DFT results

crystal	space group	method	remark	result
ScLaO<sub>3</sub>	R3c, No. 161	PET-MAD-S 1.6 (machine-learned potential)	-	unit-cell volume (hexagonal axes, 30 atoms) 401.1 Å³
SrRh<sub>2</sub>Ga<sub>2</sub>	I4/mmm, No. 139	DFT-PBE	-	unit-cell volume (Z = 2) 197.5 Å³; volume per atom 19.75 Å³
V<sub>2</sub>CrP<sub>6</sub>	P6/mmm, No. 191	MACE-MPA-0 (machine-learned potential)	doubtful: it relaxed to a cell whose proportions differ from the given one's by over 8%	unit-cell volume 123.6 Å³; number of formula units Z 1
BaRh<sub>2</sub>SiS<sub>6</sub>	P-1, No. 2	DFT-r2SCAN	-	unit-cell volume 447.2 Å³; number of atoms in the cell 20
SrCd<sub>2</sub>	P6/mmm, No. 191	r2SCAN+rVV10	-	unit-cell volume 86.55 Å³; number of atoms in the cell 3
NbGe<sub>38</sub>Sb<sub>7</sub>I<sub>8</sub>	R3, No. 146	HSEsol	-	unit-cell volume (hexagonal axes, Z = 3) 3799 Å³
Na4GaAl2Ge3O12Br	Cc	DFT-r2SCAN	-	unit-cell volume 1516 Å³; number of formula units Z 4
Hg2Mn2SF6	Fd-3m	r2SCAN+U	-	unit-cell volume 1336 Å³; number of formula units Z 8
w-BN	-	CHGNet 0.3.0 (machine-learned potential)	-	unit-cell volume 23.86 Å³; number of formula units Z 2
alpha-CsCl	Pm-3m, No. 221	optB88-vdW	-	unit-cell volume 69.10 Å³; number of atoms in the cell 2
VBiTe	Pmn21	DFT (LDA)	not the ground state	unit-cell volume 144.5 Å³; number of formula units Z 2; volume per atom 24.08 Å³
CH<sub>3</sub>EuO<sub>7</sub>S	P4<sub>1</sub>, No. 76	r2SCAN+rVV10	-	unit-cell volume (52 atoms) 547.0 Å³